DFT results

crystal & symmetry & theory & result \\
\hline
PrFeSi (praseodymium iron silicide) & P4/nmm & r2SCAN & total moment (4f moments not included) 0.00 μB per formula unit \\
Nd$_2$Fe$_{17}$N$_3$ (neodymium iron nitride) & R$\bar{3}$m & r2SCAN & total moment (4f moments not included) 44.80 μB per formula unit; μ₀M (excl. 4f moments) 1.85 T; Fermi-level spin polarization in percent (4f moments excluded) 3 \\
tetragonal TbNi10Si2 & P4/nmm, #129 & r2SCAN & total moment (4f moments not included) 1 μB per formula unit; μ₀M (excl. 4f moments) 0.077 T; Fermi-level spin polarization in percent (4f moments excluded) -33 \\
Ba$_5$Nd$_8$Mn$_4$O$_{21}$ (barium neodymium manganese oxide) & I4/m & r2SCAN+U & total moment (4f moments not included) 0.00 μB per formula unit \\
Ba$_2$Pr$_2$Co$_4$O$_{11}$ (barium praseodymium cobalt oxide) & P2/m & r2SCAN+U & total moment (4f moments not included) 0.00 μB per formula unit \\
Tm3FeSi3 & C2/m & r2SCAN & total moment (4f moments not included) 0.00 μB per formula unit \\
Tl$_3$Sm$_3$NpS$_8$ (thallium samarium neptunium sulfide) & R$\bar{3}$m & r2SCAN+rVV10 & total moment (4f moments not included) 0.00 μB per formula unit \\